| formula | space group | case | theory | remark | result | lab value |
|---|---|---|---|---|---|---|
| copper silver gallium bromide (CuAgGa₂Br₈) | C2, monoclinic | at 3 GPa | MS-PBEl | - | calculated smallest direct gap 2.142 eV | - |
| InBiO4 | Cmcm | on the lattice of InVO4 | HSE06 hybrid DFT | - | calculated smallest direct gap 1.766 eV | - |
| RbNa2Au3BiP | R3m | - | ωB97X | - | calculated smallest direct gap 4.704 eV | - |
| NaLaOsH6 | F-43m | - | HSE06 hybrid DFT | - | calculated smallest direct gap 3.949 eV; hole mass (harmonic mean over directions) 2.496 m_e; shear modulus (Hill average) 36.94 GPa; Young's modulus (Hill average) 93.07 GPa; elastic constant C11 117.7 GPa; elastic constant C12 37.98 GPa | - |
| AcCsSeTe | R3m, rhombohedral | - | HSE06 hybrid DFT | - | calculated smallest direct gap 3.038 eV | - |
| C₁₀H₁₀O₂S₂ | C2/c, monoclinic | - | DD-r2SCANH | - | calculated smallest direct gap 6.441 eV | - |
| BiOSe | I4/mmm, tetragonal | +2% uniaxial strain along [001] | HSE06 hybrid DFT | - | calculated smallest direct gap 1.262 eV | - |
| AsGePSnZn | P1, triclinic | -2% biaxial strain in the (001) plane | HSE03+SOC | doubtful: the gap is so narrow that the bands may be crossed or inverted | calculated smallest direct gap 0.530 eV | - |
| C₁₆H₂Br₂F₁₀N₄ | P1̄, triclinic | - | r2SCAN+D4 | - | calculated smallest direct gap 2.186 eV | - |
| Mg₆S₅Se | C2/m, monoclinic | - | r2SCAN meta-GGA | - | calculated smallest direct gap 3.328 eV | - |
| AsCdScSe | R3m, rhombohedral | on the lattice of CdYAsSe | mBEEF | - | calculated smallest direct gap 2.249 eV | - |
| SnZrCl6 | R-3 | - | GLLB-SC | - | calculated smallest direct gap 4.008 eV | - |
| strontium zirconium titanium oxide (Sr₂ZrTiO₆) | Pm, monoclinic | - | r2SCANh | - | calculated smallest direct gap 5.293 eV | - |
| BaINSr | P6̄m2, hexagonal | - | HSE06 hybrid DFT | - | calculated smallest direct gap 2.424 eV | - |
| Sb₂S₃ (antimony trisulfide) | P1̄, triclinic | - | HSE06+D3(BJ) | - | calculated smallest direct gap 2.690 eV | Sb2S3 (Pnma): smallest direct gap = 1.72 eV (single crystal, direct, optical absorption) |
| gallium aluminum sulfide (Ga₇AlS₈) | P3m1, trigonal | +2% biaxial strain in the (0001) plane | r2SCAN0 | - | calculated smallest direct gap 3.251 eV | - |